tetragonal Tl2HSBr [#99], in the unit cell of Tl2HSI; r²SCAN+SOC; calculated Eg (direct) 2.051 eV
Pb2Sn4S3Se3 [P-3m1], (10-10) surface, 7.2 Å film; HSE06 hybrid DFT; calculated Eg (direct) 0.948 eV
KNa2LaI6 [R3], +1.5% biaxial strain in the (0001) plane; TASK; calculated Eg (direct) 3.996 eV
triclinic Hf2Pt2S6TeSe [#1]; r²SCAN50; calculated Eg (direct) 3.374 eV